DFT results

| Crystal | Symmetry | Theory | Remark | Pugh's ratio B/G | Longitudinal sound velocity [km s⁻¹] | S-wave velocity V_S [km s⁻¹] | Mean sound speed [km s⁻¹] | Debye temperature T_D [K] | κ_min [W/m·K] |
|---|---|---|---|---|---|---|---|---|---|
| C₆H₁₃NO₃ | P-1 | r2SCAN+rVV10 | - | 1.94 | 3.76 | 2.08 | 2.31 | 346 | 1.1 |
| MgIr₃ | Imm2 | r2SCAN | metallic, and in good metals electrons carry most of the heat | 1.98 | 5.11 | 2.81 | 3.13 | 383 | 1.0 |